Simulation summary

[DFT-PBEsol] La4MoSbSe2 (P2/m): mean density of states in a window of roughly ±0.2 eV centred on EF = 0.658 states/eV per atom, electron spin polarization in an energy window around EF = -64.49 %, polycrystalline shear modulus in the Voigt-Reuss-Hill approximation = 27.43 GPa, Young's modulus (Voigt–Reuss–Hill average) = 71.42 GPa, maximum atom-resolved spin moment = 0.774 μ_B, ν (Hill average) = 0.302
[r2SCAN+rVV10] orthorhombic Ag2GeS3(100)/tetragonal HfO2(101): W_sep = 0.399 J m-2, smallest cross-interface atomic separation = 2.48 Å, interface dipole potential step ΔV = -0.258 eV
[r2SCAN+rVV10] C7H7NO4Se (P212121): electric field gradient Vzz at N = -6.23 ×10²¹ V/m², N-site field-gradient asymmetry parameter = 0.32, magnitude of the N quadrupole coupling constant = 3.08 MHz, highest-frequency N NQR line = 2.55 MHz, electric field gradient Vzz at Se = -39.1 ×10²¹ V/m², Se-site field-gradient asymmetry parameter = 0.53
[DFT-r2SCAN] tetragonal Zr-Mn-Cu compound Zr4MnCu (P4/mcc): average Bader volume per Zr atom = 19.4 Å^3, average Bader volume per Mn atom = 20.1 Å^3, average Bader volume per Cu atom = 19.2 Å^3
[DFT-r2SCAN] rhombohedral dititanium nitride (Ti2N) (R-3m): imaginary part of the interband dielectric function at 3 eV = 15, imaginary part of the interband dielectric function at 5 eV = 8.1
[r2SCAN with HSE06 band edges] monoclinic Sr2MgTeO6 (C2/m), Mg antisite on the Sr site (MgSr): unpaired electron count at charge +1 = 1, unpaired electron count at charge 0 = 0.00, unpaired electron count at charge -2 = 0.00
[DFT-r2SCAN] double perovskite barium zinc tungstate: shear modulus μ = 62 GPa, elastic modulus (E) = 162 GPa
[Boltzmann equation in r2SCAN] rhombohedral NaAg3Ni2O6 (sodium silver nickel oxide) (R-3c), temperature: 300: Tr(κL)/3 at room temperature from DFT (r2SCAN) and the Boltzmann transport equation = 14.68 W/(m·K), minimum over directions of the lattice thermal conductivity κl at room temperature from r2SCAN Boltzmann transport = 14.34 W/(m·K), r2SCAN Boltzmann-transport lattice thermal conductivity anisotropy (highest/lowest direction) at room temperature = 1.07, mean fractional phonon linewidth at room temperature from r²SCAN Boltzmann transport calculations = 0.82 %, off-diagonal share of the lattice thermal conductivity at room temperature from r2SCAN Boltzmann transport = 3.14 %
[r2SCAN+rVV10] monoclinic Pd-In-Sn compound PdIn6Sn2(100) surface (C2): work function Φ = 4.2 eV
[DFT-r2SCAN] rhombohedral NaCu3Te2 (sodium copper telluride) (R-3m): powder SHG coefficient = 0.00 pm/V, max. d_SHG (all polarizations parallel) = 0.00 pm/V
[PET-OMAD-S (machine-learned potential)] cubic aluminium antimonide (AlSb) (F-43m), +0.75% shear, axes [110] and [001]: min. optical phonon freq. at Γ (imag. as negative) = 308.8 cm^-1
[optB86b-vdW] trigonal Mg-Pt-Ag compound Mg6Pt2Ag (P-3m1) (remark: doubtful: it includes the strain energy of another functional's geometry): heat of formation = -0.5 eV atom⁻¹
[DFT-r2SCAN] orthorhombic Y-Ag compound Y2Ag5 (Ibam): CIE 1976 lightness = 79, a* value = 1, colour coordinate b* = 3, C* (CIELAB color) = 3
[r2SCAN+rVV10] orthorhombic In4As3P (Pmm2), absolute temperature 600 K: phonon frequency below which 50% of the heat is carried = 34 cm^-1, phonon frequency below which 90% of the heat is carried = 71 cm^-1
[DFT-r2SCAN] hexagonal Sc-Ni-Cu-Zn compound Sc3Ni2CuZn3 (P-62m): R at λ = 450 nm = 56 %, R at λ = 550 nm = 58 %, R at λ = 633 nm = 54 %, R at λ = 650 nm = 54 %
[DFT-HSE06] wurtzite gallium(III) nitride, In–B defect pair (InGa–BGa): (+/0) charge transition level above the VBM = 0.12 eV, (+/0) charge transition level below the CBM = 3.08 eV
[r2SCAN+rVV10] monoclinic C10H10ClNO3 (P21): second-order elastic constant C44 = 7.8 GPa, second-order elastic constant C55 = 5.7 GPa, second-order elastic constant C66 = 6.6 GPa, second-order elastic constant C15 = 2.4 GPa, second-order elastic constant C25 = -0.5 GPa, second-order elastic constant C35 = -1.3 GPa
[DFT-r2SCAN] orthorhombic KNaSnF6 (potassium sodium tin fluoride) (Pna21): K 3p orbital occupancy per atom = 6.0, DOS-weighted average of E − E_VBM over occupied K 3p states = -8.68 eV, Sn 5s orbital occupancy per atom = 0.5, DOS-weighted average of E − E_VBM over occupied Sn 5s states = -4.75 eV, Sn 5p orbital occupancy per atom = 0.7, DOS-weighted average of E − E_VBM over occupied Sn 5p states = -2.50 eV
[DFT-r2SCAN] triclinic La-Pd-Au-Ag compound La2PdAuAg4 (P1): volume = 22 Å^3/atom
[BEEF-vdW] rhombohedral In6Se7S (R-3m), middle one of the dopant pairs: mean density of states in a window of roughly ±0.4 eV centred on EF = 0.182 states/eV per atom
[DFT-r2SCAN] triclinic hafnium titanate (HfTiO4) (P1) (remark: signs depend on the cell's orientation): electrooptic constant r53 = 0.89 pm/V, electrooptic constant r31 = 0.81 pm/V, electrooptic constant r13 = -0.47 pm/V, electrooptic constant r21 = -0.45 pm/V, electrooptic constant r63 = 0.43 pm/V, electrooptic constant r41 = 0.43 pm/V
[DFT-r2SCAN] hexagonal Rh3Sb (rhodium antimonide) (P63/mmc): electric field gradient Vzz at Rh = -2.45 ×10²¹ V/m², Rh-site field-gradient asymmetry parameter = 0.65, electric field gradient Vzz at Sb = -4.55 ×10²¹ V/m², Sb-site field-gradient asymmetry parameter = 0.00, magnitude of the Sb quadrupole coupling constant = 59.7 MHz, highest-frequency Sb NQR line = 17.9 MHz
[DFT-r2SCAN] tetragonal Ti-Pt-In compound Ti2PtIn (P4/mmm): antiferromagnetic transition temperature = 166 K, mean-field transition temperature TMF = 344 K, energy span of the magnon dispersion = 470 meV
[DFT-r2SCAN] cubic FrCaH3 (francium calcium hydride) (Pm-3m): largest phonon frequency in the Brillouin zone = 1203 cm^-1, maximum ωLO(Γ) = 1067 cm^-1, phonon band centre = 474 cm^-1, Debye temperature from the mean phonon frequency = 910 K, maximum phonon gap = 241 cm^-1, vibrational energy at 0 K = 88.2 meV/atom
[r2SCAN+rVV10 with HSE06 band edges] monolayer MoxW1−xSe2 (x = 0.5) stacked on monolayer PtSTe: CBO (Mo0.5W0.5Se2 relative to PtSTe) = 0.123 eV
[r2SCAN+rVV10] orthorhombic Sr-Ir-Pt compound Sr6IrPt (Amm2): plasma energy = 2.46 eV, root mean square (RMS) electron velocity on the Fermi surface = 3.77 ×10⁵ m/s, bulk resistivity × electron mean free path = 32.6 ×10⁻¹⁶ Ω m², minimum plasma frequency = 1.92 eV, maximum plasma frequency = 2.80 eV, resistivity × MFP along the best axis = 27.8 ×10⁻¹⁶ Ω m²
[DFT-HSE06] tetragonal MgHgZn2S4 (magnesium mercury zinc sulfide) (I-42m), Hg-site Pm (PmHg) (remark: 4f levels left out): (+/0) charge transition level above the VBM = 2.65 eV, (+/0) charge transition level below the CBM = 0.03 eV
[DFT-r2SCAN] SrBiO2I (Cmcm), at 600 K: median phonon group velocity (heat-carrying modes, minimum-κ direction) = 1.2 km s⁻¹, median lifetime of heat-carrying phonons along the direction of lowest thermal conductivity = 11 ps
[DFT-r2SCAN] stannite CuZn2InS4 (I-42m), at 600 K: cubic anharmonic force as a percentage of the harmonic force at classical thermal displacements = 29, % of heat-carrying phonon scattering from 4ph processes = 29, percentage contribution of tunneling to thermal conductivity = 4
[DFT-r2SCAN] hexagonal La-Pt compound La7Pt3 (P63mc): electronic density of states at the Fermi level N(EF) = 0.99 per eV per atom
[DFT-r2SCAN] tetragonal Nb2VAuN (niobium vanadium gold nitride) (P4/mmm): NN V–N separation = 2.03 Å, NN Nb–N separation = 2.11 Å, NN Nb–Au separation = 2.93 Å
[DFT-r2SCAN] lithium niobite (LiNbO2), +2% equibiaxial strain in (10-10): min. optical phonon freq. at Γ (imag. as negative) = 60.12 cm^-1, average electronic part of the relative permittivity = 8.255, static refractive index n(0) averaged over directions = 2.873